Simulation summary

CsO3Cl in Pmn21; DFT-PBE; unit cell volume (Z = 2): 212.9 Å³
antifluorite Li2Te; DFT-r2SCAN; unit-cell volume (Z = 4): 277.1 Å³; volume per atom: 23.09 Å³
Zr2ReIn in P4/mmm; DFT-r2SCAN; volume of the conventional unit cell: 78.72 Å³; number of atoms in the cell: 4; volume per atom: 19.68 Å³
B4P2AsSb in P-4m2; DFT-PBEsol; unit cell volume: 107.9 Å³; number of formula units Z: 1